Computed values

## NaInF4 in P3_1
DFT (r2SCAN) results
electron DOS effective mass: 0.53 m0
conduction-band effective DOS at 300 K: 9.6e+18 cm^-3
energy difference between the first and second conduction bands: 1.78 eV
DOS effective mass m*_DOS (holes): 24 m0
effective density of states at the valence band edge at 300 K: 2.9e+21 cm^-3
splitting of the top two valence bands: 0.00 eV

## Fm-3m CaSe (100)/Fm-3m PbSe (100) stack
r2SCAN+rVV10 results
work of separation W_sep: 0.93 J m⁻²
minimum interfacial distance: 2.95 Å
interface dipole: -0.48 eV

## RaPo in Fm-3m, temperature: 300
hybrid DFT (HSE06) results
lattice thermal conductivity along the most conductive direction at 300 K from the Boltzmann transport equation with HSE06: 4.36 W/(m K)
average lattice thermal conductivity without isotope scattering at 300 K from the Boltzmann transport equation using HSE06: 4.36 W/(m K)
four-phonon scattering fraction for heat-carrying phonons at 300 K (BTE, HSE06): 24.0 %
Λ50 at 300 K (phonon BTE, HSE06): 29.9 nm
lattice thermal conductivity κa at 300 K (Boltzmann transport, HSE06 hybrid functional): 4.36 W/(m K)
lattice thermal conductivity along the b axis at 300 K from the Boltzmann transport equation with HSE06: 4.36 W/(m K)

## Pnma LaAsTe(100) on P63mc CuI(10-10)
r2SCAN+rVV10 results
work of separation W_sep: 0.75 J m⁻²
minimum interfacial distance: 2.32 Å
interface dipole: -1.45 eV

## Tb2ReC2 in Pnma
DFT (r2SCAN) results
number of electrons in occupied 5d states per Tb atom: 2.0
number of electrons in occupied 5d states per Re atom: 5.7
DOS-weighted average of E − EF over occupied Re 5d states: -3.28 eV
number of electrons in occupied 2p states per C atom: 3.2
DOS-weighted average of E − EF over occupied C 2p states: -3.41 eV

## Sc2TiMnSi2 in P-4m2
DFT (r2SCAN) results
worst-axis resistivity scaling figure of merit ρ0 × λ: 75.7 ×10⁻¹⁶ Ω m²
transport spin polarization: -15 %

## BaZn(CO3)F2 in P6_3/m, Cl_O, defect formation energy minimized over growth conditions
r2SCAN with HSE06 band edges results
remark: further charges may be stable
defect formation energy ΔHD,q (q = 0, EF = EV): 4.59 eV
defect formation energy ΔHD,q (q = -1, EF = EV): 9.11 eV

## Zr2Si (dizirconium silicide) in I4/mcm
DFT (r2SCAN) results
resistivity ρa at T = 300 K: 31 μΩ·cm
ρ (I ∥ c) at 300 K: 12 μΩ·cm
expt.: resistivity 49.4 μΩ cm (tetragonal)

## RbLaPo2 in R-3m
hybrid DFT (HSE06) results
theoretical E_gap: 1.9 eV

## Ac2InSbO7 in Imma
DFT (r2SCAN) results
conduction-band effective mass along b: 0.32 m0
electron effective mass along c: 0.33 m0
me* along a: 0.33 m0

## Zr3TiS8 in R-3m
r2SCAN+rVV10 shifted to the HSE06 gap results
index of refraction at 589 nm for light polarized perpendicular to the c-axis: 4.16
nc(589 nm): 3.11

## P63/mcm Nb5N6(10-10) on P41212 SiO2(100), fit 3
r2SCAN+rVV10 with HSE06 band edges results
remark: this method failed a lab check: a barrier's change between two metals on one substrate
Ec − EF at the interface: 2.94 eV
EF − Ev at the interface: 4.61 eV

## MnPdRhS4 in Imma
DFT (r2SCAN) results
ΔHf: -0.6 eV per atom

## GdNi2 in Fd-3m
DFT (r2SCAN) results
current spin polarization P (majority minus minority): 7 %
minimum plasma frequency over all directions: 3.10 eV
largest plasma energy ħω_p along any direction: 3.10 eV
ρλ product: 20.5 10⁻¹⁶ Ω m²
best-axis ρλ product: 20.5 10⁻¹⁶ Ω m²
resistivity–mean free path product along the least favorable axis: 20.5 10⁻¹⁶ Ω m²

## Ba3Mn2O8 (barium manganate(V)) in R-3m, (0001) facet, terminated by Ba over 3 O, from the bulk band edges
hybrid DFT (HSE06) results
surface ionization energy: 4.5 eV

## luzonite-type InGa3N4, p-type carriers
r2SCAN+SOC results
peak thermoelectric power factor per relaxation time at 300 K: 25 ×10¹⁰ W/(m K² s)
peak thermoelectric power factor per relaxation time at 600 K: 65 ×10¹⁰ W/(m K² s)
peak thermoelectric power factor per relaxation time at 900 K: 100 ×10¹⁰ W/(m K² s)

## Li6PO5Br in F-43m
HSE06+BSE results
binding energy Eb of the lowest-energy direct exciton: 0.839 eV
spectral position of the lowest-energy bright exciton: 6.126 eV
n(589 nm) with excitonic effects: 1.784

## TiAl5 in C2/m, (100) surface, 11.7 Å film
vdW-DF-cx results
remark: doubtful: it includes the strain energy of another functional's geometry
surface energy: 1.3 J m⁻²

## LaCuAg2 in C2/c
DFT (r2SCAN) results
reflectance dip wavelength: 410 nm
reflectance at the local minimum of the reflection spectrum: 43 %

## TlCuThSe3 in Cmcm, Th_Cu, defect formation energy minimized over growth conditions
r2SCAN+rVV10 with HSE06 band edges results
midgap formation energy: 3.97 eV

## FeRh4CuIn2 in P4/mmm
DFT (r2SCAN) results
unscreened Drude plasma frequency ħω_p: 4.44 eV
plasmonic quality factor −ε1/ε2 at 633 nm: 0.06
solar absorptance αs (opaque): 41 %
visible light transmittance of a 10 nm film: 19 %
energy width ΔE of the hyperbolic window: 0.00 eV
average imaginary part of the interband relative permittivity (800–2500 nm): 27

## BaSrAu4 in Immm
DFT (r2SCAN) results
worst-axis resistivity scaling figure of merit ρ0 × λ: 34.7 ×10⁻¹⁶ Ω m²

## α-antimony(III) telluride, (0001) facet, terminated by Te over Sb, from the bulk band edges
r2SCAN+rVV10 results
surface ionization energy: 4.6 eV

## Al3PAsSb in Cm
B3LYP results
theoretical Eg (direct): 2.179 eV